First-principles data

Formula	Space group	Functional	Result
TiMoAl	#194	SCAN+rVV10	unit-cell volume (Z = 2) 92.77 Å³; volume per atom 15.46 Å³
FeAlGe	#129	DFT-r2SCAN	unit-cell volume (6 atoms) 84.54 Å³
PbCd2Te3	#15	DFT-PBEsol	unit cell volume 689.5 Å³; number of formula units Z 4
Zn8SeTe7	#156	Stillinger-Weber (force field)	unit cell volume 442.0 Å³; number of atoms in the cell 16
Li3Ni4Ge2	#164	DFT-r2SCAN	cell volume V 102.2 Å³; number of formula units Z 1
MgCd2Zn2S5	#44	HSEsol	unit cell volume (20 atoms) 438.3 Å³
Pt2LiB	P-3m1	DFT (LDA)	conventional cell volume 51.59 Å³; number of formula units Z 1; volume per atom 12.90 Å³
cubic PZO	#221	vdW-DF-cx	unit cell volume 71.85 Å³; number of atoms in the cell 5; volume per atom 14.37 Å³
SrSnSeS	Pmm2	r2SCAN+rVV10	unit cell volume 112.2 Å³; number of atoms in the cell 4; volume per atom 28.05 Å³
MgFe2As2	P-4m2	DFT-r2SCAN	unit cell volume (Z = 1) 99.60 Å³
BiPt3Se5	#159	DFT-r2SCAN	conventional cell volume (18 atoms) 398.0 Å³
Zr2Pt2GaBi	#122	r2SCAN+D3(BJ)-ATM	unit cell volume 508.0 Å³; number of formula units Z 4
Ca2PtIrN2	#47	DFT-r2SCAN	unit-cell volume (6 atoms) 100.4 Å³
hcp silver	-	GFN1-xTB (tight binding)	conventional cell volume (2 atoms) 37.83 Å³
Cd2LuSbO6	C2/m	DFT-PBEsol	unit-cell volume (20 atoms) 254.5 Å³
Ti2MoCu6	P6/mmm	MS2	unit-cell volume (Z = 1) 114.9 Å³; volume per atom 12.76 Å³
PbCd5O2(OH)6F4	#1	r2SCAN+rVV10	unit cell volume (24 atoms) 266.4 Å³
Ag2TaSbO6	#148	r2SCAN+rVV10	cell volume (hexagonal axes) 355.2 Å³; number of formula units Z 3; volume per atom 11.84 Å³
Na3Nd2AcTe6	C2/m	r2SCAN+rVV10	conventional cell volume 816.2 Å³; number of formula units Z 2
Na2(HF2)F2	P2/m	r2SCAN+rVV10	cell volume 89.18 Å³; number of atoms in the cell 7
InTiTaO6	#77	DFT-r2SCAN	cell volume V 418.7 Å³; number of atoms in the cell 36
PbIn4Te7	P-3m1	PBE+D3(BJ)	unit cell volume 368.2 Å³; number of atoms in the cell 12
Sr3AuPO2	Pmma	DFT-r2SCAN	unit cell volume (14 atoms) 296.1 Å³
KLa5Zn2Ge2O6	#164	DFT-r2SCAN	unit cell volume 312.2 Å³; number of formula units Z 1; volume per atom 19.51 Å³
AgAl6	#139	r2SCAN+D4	cell volume (14 atoms) 222.7 Å³
Ga4SbAsBi2	#82	DFT-PBEsol	cell volume V 454.3 Å³; number of formula units Z 2; volume per atom 28.40 Å³
LaAgSb	#187	rev-vdW-DF2	conventional cell volume 80.23 Å³; number of formula units Z 1
Gd2Cu2In	P4/mbm	DFT-r2SCAN	cell volume 216.0 Å³; number of formula units Z 2; volume per atom 21.60 Å³
DyZrB4	P6/mmm	DFT-r2SCAN	unit cell volume (Z = 1) 66.72 Å³; volume per atom 11.12 Å³
MnFeNi6	#123	DFT-PBE	unit-cell volume 90.06 Å³; number of formula units Z 1; volume per atom 11.26 Å³
SrBaTi2O6	#225	DFT-PBE	unit cell volume 505.5 Å³; number of formula units Z 4
rhombohedral bismuth triiodide	#148	optB88-vdW	unit cell volume (hexagonal axes) 1042 Å³; number of atoms in the cell 24